[HSE06] Ti2GeO6 (Pnnm): cell volume V (18 atoms) = 179.6 Å³, volume per atom = 9.980 Å³
[r2SCAN+U] LiNiPO4 (Imma): cell volume V = 247.5 Å³, number of formula units Z = 4, volume per atom = 8.840 Å³
[PBEsol] face-centered cubic Cd: cell volume V = 83.79 Å³, number of atoms in the cell = 4
[r2SCAN] Na4Mn4P3N (Cmcm): cell volume V (Z = 4) = 852.5 Å³
[PBEsol] Hf2Mo3Cr (R-3m): cell volume V (hexagonal axes) = 301.3 Å³, number of formula units Z = 3
[rSCAN] intermetallic TaW6Ru (P4/mmm): cell volume V = 125.7 Å³, number of formula units Z = 1
[r2SCAN] PbCl2-type ThS2: cell volume V (12 atoms) = 271.7 Å³, volume per atom = 22.64 Å³
[PET-OMAD-S (machine-learned potential)] indium gallium scandium nitride In3Ga2ScN6 (P3m1): cell volume V (Z = 1) = 166.9 Å³
[r2SCAN+rVV10] Ba6Rh2IBr3 (C2/m): cell volume V (24 atoms) = 883.9 Å³
[r2SCAN+U] zirconium vanadium fluoride ZrVF6 (Fm-3m): cell volume V (Z = 4) = 543.7 Å³, volume per atom = 16.99 Å³
[HSE06] intermetallic BaNaMg2In2 (P-3m1): cell volume V = 185.0 Å³, number of atoms in the cell = 6
[PET-OMat-S (machine-learned potential)] cobalt germanide Co3Ge (Pm-3m): cell volume V (Z = 1) = 45.43 Å³, volume per atom = 11.36 Å³
[Stillinger-Weber (force field)] Cd3Se2Te (P3m1): cell volume V (12 atoms) = 356.2 Å³, volume per atom = 29.68 Å³
[vdW-DF2] lead selenide Pb5Se6 (R-3m): cell volume V (hexagonal axes) = 1080 Å³, number of atoms in the cell = 33
[r2SCAN] intermetallic HfCoRhPt (Pmmm): cell volume V (4 atoms) = 59.68 Å³
[LAK] Cd3ZnS2Se2 (P3m1): cell volume V (8 atoms) = 214.8 Å³, volume per atom = 26.85 Å³
[PBE] intermetallic MgRh2Cu (Fm-3m): cell volume V (16 atoms) = 225.1 Å³
[RPBE] PbCd2S3 (Imm2): cell volume V = 363.9 Å³, number of formula units Z = 2
[r2SCAN+SOC] K2BeGeCl6 (R3): cell volume V (hexagonal axes, 30 atoms) = 933.6 Å³, volume per atom = 31.12 Å³
[PET-OMat-S (machine-learned potential)] intermetallic Ta3Ru8Al (R3m): cell volume V (hexagonal axes) = 557.3 Å³, number of formula units Z = 3
[HSE06] La2B (R-3m): cell volume V (hexagonal axes) = 284.1 Å³, number of formula units Z = 3, volume per atom = 31.57 Å³
[PET-OMat-S+D3(BJ) (machine-learned potential)] In2Al5P7 (I-4m2): cell volume V (Z = 2) = 605.4 Å³
[BEEF-vdW] RbAgBr2 (R-3m): cell volume V (hexagonal axes) = 406.5 Å³, number of atoms in the cell = 12
[r2SCAN+D4] Ga(NH3)I3 (R3): cell volume V (hexagonal axes) = 661.0 Å³, number of atoms in the cell = 24